Crystal	Symmetry	Case	Theory	Remark	Result
beta1-Cu3Al	-	vanadium dissolved at low concentration	r2SCAN	it replaces Cu; with a chemical potential of -0.06 eV for the replaced atom	enthalpy of solution from the pure element 0.49 eV
B8 magnesium telluride	-	Co at the Mg position (CoMg)	r2SCAN+rVV10 with HSE06 band edges	-	(0/+1) CTL above the VBM 0.01 eV; (0/+1) CTL below the CBM 1.49 eV; (-1/0) CTL above the VBM 1.08 eV; (-1/0) CTL below the CBM 0.42 eV
ZrPtS4	P2/m	-	HSE03+SOC	-	computed band gap E_g 1.4 eV
Tl2SeBr4	I4/mmm	-	HSEsol	-	net spin moment 0.0 μ_B/atom